monoclinic LaPbO2Cl (#11) by PBEsol → volume of the conventional unit cell (Z = 2) 220.7 Å³
orthorhombic BaAl2HfO6 (#44) by MACE-MPA-0 (machine-learned potential) → unit cell volume 226.2 Å³, number of atoms in the cell 20, volume per atom 11.31 Å³
orthorhombic BaPt3O6 (#65) by r2SCAN → unit cell volume 258.4 Å³, number of atoms in the cell 20
Nb2Mn3Ni (P63/mmc) by r2SCAN → volume of the unit cell (12 atoms) 170.8 Å³
ScBeB4 (Cmmm) by r2SCAN → unit cell volume 203.5 Å³, number of atoms in the cell 24
monoclinic Tl3Mn2PaS6 (#12) by r2SCAN → cell volume V (Z = 2) 571.9 Å³
tetragonal Cr2Fe5Ni (#139) by r²SCAN+rVV10 (remark: doubtful) → unit-cell volume (16 atoms) 186.2 Å³, volume per atom 11.64 Å³
triclinic PtC10N2H8Cl2F2 (#2) by r²SCAN+rVV10 → unit cell volume (Z = 1) 284.5 Å³
tetragonal Ti2AgCu (#99) by PET-OMat-S (machine-learned potential) → cell volume (4 atoms) 62.99 Å³
monoclinic ordered GaTe0.25S0.75 (#6) by SevenNet-0+D3(BJ) (machine-learned potential) → volume of the conventional unit cell 188.8 Å³, number of atoms in the cell 8
BaGe3Si (I4mm) by MS0 → unit cell volume (10 atoms) 235.3 Å³
monoclinic InThMo2N5 (#11) by r2SCAN → cell volume V 455.0 Å³, number of atoms in the cell 36